DFT results

With self-consistent phonons (a learned potential corrected by r2SCAN, on DFT's structure as the potential relaxed it when warm), we obtain for indium titanate (In2TiO5) [Pnma] a temperature from which it is stable by SCPH in a potential corrected to r2SCAN of 0.0 K, an anharmonicity σ, without zero-point motion, at 300 K by SCPH in a potential corrected to r2SCAN of 0.22, a static frequency of the softest mode that doubles the cell at 300 K by SCPH in a potential corrected to r2SCAN of 73 cm⁻¹, a static frequency of the lowest optical mode at Γ at 300 K by SCPH in a potential corrected to r2SCAN of 68 cm⁻¹, a lowest static frequency in the superlattice at 300 K by SCPH in a potential corrected to r2SCAN of 66 cm⁻¹ and a vibrational entropy at 300 K by SCPH in a potential corrected to r2SCAN of 156.8 J/(mol K).